Calculated properties

Task: estimate the r2SCAN+U result for PaPu₂F₁₁ in #72.
Answer: formation energy from the elements -4.1 eV per atom

Task: estimate the PBE0 result for B2 CsAu.
Answer: formation energy from the elements -0.3 eV per atom

Q: What does r2SCAN+rVV10 give for Sr2SbAs2 in P4/mbm?
A: The formation energy from the elements is -1.0 eV per atom.

Task: estimate the HSE result for TiTaC in I41md.
Answer: formation energy from the elements -0.7 eV per atom

Task: estimate the r²SCAN result for BaPdSc₂O₆ in #14.
Answer: formation energy from the elements -2.7 eV per atom

Task: estimate the r²SCAN result for W₂Ru₅AlB₂ in #127.
Answer: formation energy from the elements -0.4 eV per atom

Q: What does PET-MAD-S 1.6 (machine-learned potential) give for AgIn₂SbS₂ in #119?
A: The formation energy from the elements is -0.4 eV per atom.

Q: What does DFT-LDA give for AgCuZnPbSe₄ in #82 (remark: doubtful: it includes the strain energy of another functional's geometry)?
A: The formation energy from the elements is -0.2 eV per atom.

Q: What does r²SCAN give for ZnSiO₃ in #72?
A: The formation energy from the elements is -2.5 eV per atom.
When ZnSiO3 (phase not stated) is measured, the formation enthalpy is -1260 kJ/mol (298 K).

Task: estimate the PBEsol+D3(BJ) result for Cs₂MgPb in #63 (remark: doubtful: it includes the strain energy of another functional's geometry).
Answer: formation energy from the elements -0.1 eV per atom

Q: What does r²SCAN give for TiMoB₂ in #38?
A: The formation energy from the elements is -0.9 eV per atom.

Q: What does GGA-PBEsol give for Cr₂Fe₂PtNi₃ in #107?
A: The formation energy from the elements is 0.0 eV per atom.

Q: What does r²SCAN give for VMoPd₃ in #12?
A: The formation energy from the elements is -0.1 eV per atom.

Q: What does r²SCAN give for BaNiRhSb₂ in #119?
A: The formation energy from the elements is -0.6 eV per atom.

Q: What does r²SCAN give for Ta2FePt9 in P4/mmm?
A: The formation energy from the elements is -0.6 eV per atom.

Q: What does PET-MAD-S 1.6 (machine-learned potential) give for Li₂LaYS₄ in #119?
A: The formation energy from the elements is -2.1 eV per atom.